{"compound": "SnPbGe2", "space_group": "R3m, No. 160", "method": "PBE", "unit cell volume (hexagonal axes) [Å³]": 378.0, "number of atoms in the cell": 12}
{"compound": "LuCuIn", "space_group": "P-62m, No. 189", "method": "r2SCAN+rVV10", "unit cell volume (Z = 3) [Å³]": 176.6}
{"compound": "BiF5", "space_group": "I4/m, No. 87", "method": "rev-vdW-DF2", "conventional cell volume (12 atoms) [Å³]": 185.5, "volume per atom [Å³]": 15.46}
{"compound": "Mg3Rh2Sb4", "space_group": "P-3m1", "method": "r2SCAN+rVV10", "conventional cell volume [Å³]": 1180, "number of formula units Z": 6}